First-principles data

hexagonal La2Co2Te (space group #194) by r²SCAN+SOC → spin magnetization 0.20 T
monoclinic CsLaP4O12 (space group #4), (001) surface, terminated by O (out of PO) over P (out of PO) and O by r2SCAN → specific surface energy 0.27 J/m²
triclinic MgAl2TeSe3 (space group #1) by r²SCAN+rVV10 → effective hole mass 9° away from the [11−1] direction 0.68 m0, hole effective mass m_h* at 22° from the (001) normal 1.6 m0, effective hole mass 16° away from the [1−10] direction 6.2 m0
zinc-blende CdSe (space group F-43m), +1.5% uniaxial strain along [110] by r2SCAN → min. optical phonon freq. at Γ (imag. as negative) 160.0 cm⁻¹